Simulation summary

DFT-r2SCAN predicts that Pr4Sc3Rh5O18 (P21) has a density of 7.02 g/cm3 and a formation energy ΔE_cp relative to the most competing phases of 35 meV per atom.
DFT-r2SCAN predicts that rhombohedral Pd₂Bi₂Sb (R3m, no. 160) has a density of 10.06 g/cm3, a formation energy ΔE_cp relative to the most competing phases of 102 meV per atom, an atomisation energy per atom of 3.25 eV per atom and a D(E_F) of 0.40 per eV per atom.
DFT-r2SCAN gives orthorhombic Fe₂RuAl₆ (C222, no. 21) a density of 5.19 g/cm3, a formation energy ΔE_cp relative to the most competing phases of 66 meV per atom, an atomisation energy per atom of 4.49 eV per atom and a D(E_F) of 0.15 per eV per atom.
DFT-r2SCAN predicts that tetragonal Na₂Li₂Au (P4/nmm, no. 129) has a density of 3.36 g/cm3, a formation energy ΔE_cp relative to the most competing phases of 74 meV per atom, an atomisation energy per atom of 1.95 eV per atom and a D(E_F) of 0.38 per eV per atom.
r2SCAN+rVV10 gives rhombohedral RbYMg₂S₄ (R-3m, no. 166) a density of 2.92 g/cm3 and an atomisation energy per atom of 4.52 eV per atom.
DFT-r2SCAN gives Hf6PtAs2 (P-62m) a density of 13.43 g/cm3, a formation energy ΔE_cp relative to the most competing phases of 32 meV per atom, an atomisation energy per atom of 6.36 eV per atom and a D(E_F) of 0.53 per eV per atom.
DFT-r2SCAN predicts that Sr2La7Fe2N9 (I4/mmm) has a density of 6.26 g/cm3, a formation energy ΔE_cp relative to the most competing phases of 24 meV per atom, an atomisation energy per atom of 5.40 eV per atom and a D(E_F) of 0.15 per eV per atom.
DFT-r2SCAN predicts that cubic NdNi₄In (F-43m, no. 216) has a density of 9.25 g/cm3, a formation energy ΔE_cp relative to the most competing phases of 18 meV per atom and a D(E_F) of 0.60 per eV per atom.
r2SCAN+rVV10 gives monoclinic Fe₂Al₂O₅(OH)₃ (Pm, no. 6) a density of 3.97 g/cm3 and an atomisation energy per atom of 5.15 eV per atom.
DFT-r2SCAN gives NaAuO2 (Cmcm) a density of 7.13 g/cm3, a formation energy ΔE_cp relative to the most competing phases of 42 meV per atom and an atomisation energy per atom of 3.40 eV per atom.
rev-vdW-DF2 gives In2Si2Te3Se3 (R3) a density of 5.35 g/cm3 and a formation energy ΔE_cp relative to the most competing phases of 24 meV per atom.
r2SCAN+D4 gives SbNH3Cl5 (P1) a density of 2.40 g/cm3.
r2SCAN+U predicts that orthorhombic MnCrO₄ (manganese(II) chromate) (Cmmm, no. 65) has a density of 5.03 g/cm3.
DFT-r2SCAN gives orthorhombic NaNiCl₄ (Fdd2, no. 43) a density of 2.75 g/cm3, a formation energy ΔE_cp relative to the most competing phases of 144 meV per atom and an atomisation energy per atom of 2.93 eV per atom.
DFT-r2SCAN predicts that Mn4PtGa3 (P4/mmm) has a density of 8.98 g/cm3, a formation energy ΔE_cp relative to the most competing phases of -17 meV per atom, an atomisation energy per atom of 3.79 eV per atom and a D(E_F) of 0.28 per eV per atom.
DFT-r2SCAN gives rhombohedral Tl₅Se₃ (R-3m, no. 166) a density of 8.43 g/cm3, an atomisation energy per atom of 2.67 eV per atom and a D(E_F) of 0.323 per eV per atom. Experimentally, Tl5Se3 (Cr5B3 type, P4/n) has a density of 9.26 g/cm³ (diffraction).